DFT results

Task: estimate the r2SCAN result for Sc2PdSi3 [Cm].
Answer: plasma energy ħω_p 3.06 eV, rms electron group velocity at E_F 3.85 ×10⁵ m/s, λ × ρ_0 21.3 ×10⁻¹⁶ Ω m², lowest free-carrier plasma energy 2.42 eV, maximum plasma energy ħω_p 3.45 eV and ρ × λ (best axis) 16.6 ×10⁻¹⁶ Ω m²

Task: estimate the r2SCAN result for orthorhombic CrRu3P2 [Pmc2_1, No. 26].
Answer: plasma energy ħω_p 1.52 eV, rms electron group velocity at E_F 1.43 ×10⁵ m/s, λ × ρ_0 32.8 ×10⁻¹⁶ Ω m², lowest free-carrier plasma energy 1.19 eV, maximum plasma energy ħω_p 1.68 eV and ρ × λ (best axis) 27.8 ×10⁻¹⁶ Ω m²